DFT results

Formula  Space group  System  Functional  Phonon frequency at which cumulative κ_lat reaches 50% of the total [cm^-1]  Phonon frequency at which cumulative κ_lat reaches 90% of the total [cm^-1]
C49 HfGe2  -  300 K  r²SCAN  90  158
AgZn2GaSe4 (silver zinc gallium selenide)  I-42m  300 K  r²SCAN  28  92
clinopyroxene MgGeO3  C2/c  300 K  r²SCAN  79  221
Na2ZnPt2O6 (sodium zinc platinum oxide)  C2/m  300 K  r²SCAN  70  163